Simulation summary

At the DFT (r2SCAN) level, Sc5Pd4Sn [P4/mmm] shows a Sc 3d electron count per atom (filled states) of 1.8, a centre of gravity of the occupied Sc 3d states with respect to the Fermi energy of -2.35 eV, a Pd 4d electron count per atom (filled states) of 9.3, a centre of gravity of the occupied Pd 4d states with respect to the Fermi energy of -3.72 eV, a Sn 5s electron count per atom (filled states) of 1.5 and a centre of gravity of the occupied Sn 5s states with respect to the Fermi energy of -7.86 eV. According to HSE06+BSE, LaLuV2O8 [I-4m2] (-2.4% biaxial strain in the (100) plane) (remark: doubtful) has a lowest direct exciton binding energy of 1.098 eV, an EX (lowest bright state) of 3.992 eV and a n at 589 nm including e–h interaction of 2.162. According to DFT (r2SCAN), Nb3PtN [Cmcm] (remark: elastically unstable) has a mass density of 10.9 g cm⁻³. At the DFT (r2SCAN) level, Rb2HfTe3O12 [R-3m] shows a G of 85 GPa and a tensile modulus of 207 GPa. According to RPA@r2SCAN, SrPtSb-type BaPtAs has an enthalpy of formation of -1.05 eV/atom. According to r2SCAN+U, Ga2TiF8 [C2/m] has a VB1–VB2 splitting of 2.73 eV. According to hybrid DFT (HSE06), a C–Ge defect pair (C_{i}–Ge_{C}) in cubic diamond (C) (remark: Ge_C–C_i(-2) may not be converged) has a M_tot (q = -2) of 0 Bohr magnetons. According to hybrid DFT (HSE06), hexagonal Gd2O3 [P-3m1] (+0.8% biaxial strain in the (11-20) plane) has a total magnetic moment per atom of 2.80 Bohr magnetons per atom.